Simulation summary

| Formula | Space group | Method | Plasma frequency [eV] | Fermi-surface rms average of v_F [×10⁵ m/s] | ρ·λ [×10⁻¹⁶ Ω m²] | Lowest free-carrier plasma energy [eV] | Largest principal value of ω_p [eV] | Resistivity scaling figure of merit ρλ for the best axis [×10⁻¹⁶ Ω m²] |
|---|---|---|---|---|---|---|---|---|
| Ta-Nb-Rh compound Ta4Nb5Rh2 | C2/m, no. 12 | DFT-r2SCAN | 4.14 | 4.39 | 14.2 | 3.36 | 4.52 | 12.2 |
| MgZr2Al3 | R-3m | DFT-r2SCAN | 2.71 | 3.43 | 23.9 | 2.50 | 2.81 | 22.6 |
| zirconium nitride (Zr3N2) | Immm, no. 71 | DFT-r2SCAN | 4.28 | 5.13 | 14.5 | 3.34 | 5.52 | 9.27 |
| Sr-Ca-Ga compound Sr2Ca3Ga4 | P21/c, no. 14 | DFT-r2SCAN | 1.77 | 2.30 | 38.9 | 1.38 | 2.02 | 31.3 |